## Ti₂MnCoRh₂Ga₂ in P4̄m2
DFT-r2SCAN results
plasma frequency: 2.62 eV
rms Fermi velocity: 3.23 ×10⁵ m/s
resistivity times mean free path: 25.5 ×10⁻¹⁶ Ω m²
lowest plasma frequency: 2.58 eV
highest plasma frequency: 2.64 eV
resistivity times mean free path along best axis: 24.9 ×10⁻¹⁶ Ω m²

## BaSrPtAu in P3m1
DFT-r2SCAN results
plasma frequency: 4.20 eV
rms Fermi velocity: 7.19 ×10⁵ m/s
resistivity times mean free path: 21.5 ×10⁻¹⁶ Ω m²
lowest plasma frequency: 2.66 eV
highest plasma frequency: 6.23 eV
resistivity times mean free path along best axis: 11.0 ×10⁻¹⁶ Ω m²

## Pt₇Zn in Fm3̄m
DFT-r2SCAN results
plasma frequency: 7.26 eV
rms Fermi velocity: 4.98 ×10⁵ m/s
resistivity times mean free path: 5.17 ×10⁻¹⁶ Ω m²

## LaPd₈Bi₂ in Immm
DFT-r2SCAN results
plasma frequency: 3.13 eV
rms Fermi velocity: 4.07 ×10⁵ m/s
resistivity times mean free path: 22.7 ×10⁻¹⁶ Ω m²
lowest plasma frequency: 2.24 eV
highest plasma frequency: 3.54 eV
resistivity times mean free path along best axis: 18.9 ×10⁻¹⁶ Ω m²

## Y2Co2Ag in Cmmm
DFT-r2SCAN results
plasma frequency: 2.80 eV
rms Fermi velocity: 4.05 ×10⁵ m/s
resistivity times mean free path: 26.3 ×10⁻¹⁶ Ω m²
lowest plasma frequency: 2.47 eV
highest plasma frequency: 3.17 eV
resistivity times mean free path along best axis: 19.6 ×10⁻¹⁶ Ω m²

## Ca₁₀Sn₆F in I4̄2m
DFT-r2SCAN results
plasma frequency: 1.11 eV
rms Fermi velocity: 1.33 ×10⁵ m/s
resistivity times mean free path: 60.0 ×10⁻¹⁶ Ω m²
lowest plasma frequency: 0.98 eV
highest plasma frequency: 1.33 eV
resistivity times mean free path along best axis: 44.3 ×10⁻¹⁶ Ω m²

## La₂Au₄InGa₃ in P4̄m2
DFT-r2SCAN results
plasma frequency: 4.97 eV
rms Fermi velocity: 6.19 ×10⁵ m/s
resistivity times mean free path: 13.4 ×10⁻¹⁶ Ω m²
lowest plasma frequency: 4.43 eV
highest plasma frequency: 5.22 eV
resistivity times mean free path along best axis: 11.9 ×10⁻¹⁶ Ω m²

## Y5PdGa2 in Pbam
DFT-r2SCAN results
plasma frequency: 1.84 eV
rms Fermi velocity: 2.39 ×10⁵ m/s
resistivity times mean free path: 37.0 ×10⁻¹⁶ Ω m²
lowest plasma frequency: 1.27 eV
highest plasma frequency: 2.19 eV
resistivity times mean free path along best axis: 28.4 ×10⁻¹⁶ Ω m²

## YHf2Pd9 in P4/mmm
DFT-r2SCAN results
plasma frequency: 3.54 eV
rms Fermi velocity: 8.14 ×10⁵ m/s
resistivity times mean free path: 33.5 ×10⁻¹⁶ Ω m²
lowest plasma frequency: 3.40 eV
highest plasma frequency: 3.61 eV
resistivity times mean free path along best axis: 30.8 ×10⁻¹⁶ Ω m²

## Sc₃AsTe₃ in P6₃/m
r2SCAN+rVV10 results
plasma frequency: 0.82 eV
rms Fermi velocity: 3.24 ×10⁵ m/s
resistivity times mean free path: 299 ×10⁻¹⁶ Ω m²
lowest plasma frequency: 0.43 eV
highest plasma frequency: 1.28 eV
resistivity times mean free path along best axis: 124 ×10⁻¹⁶ Ω m²

## La₃Cu₂Ag in P4/mmm
DFT-r2SCAN results
plasma frequency: 4.76 eV
rms Fermi velocity: 5.67 ×10⁵ m/s
resistivity times mean free path: 12.6 ×10⁻¹⁶ Ω m²
lowest plasma frequency: 4.06 eV
highest plasma frequency: 5.08 eV
resistivity times mean free path along best axis: 11.3 ×10⁻¹⁶ Ω m²

## Ba6S2I3Br in C2/m
r2SCAN+rVV10 results
plasma frequency: 2.85 eV
rms Fermi velocity: 5.00 ×10⁵ m/s
resistivity times mean free path: 31.6 ×10⁻¹⁶ Ω m²
lowest plasma frequency: 2.52 eV
highest plasma frequency: 3.04 eV
resistivity times mean free path along best axis: 28.9 ×10⁻¹⁶ Ω m²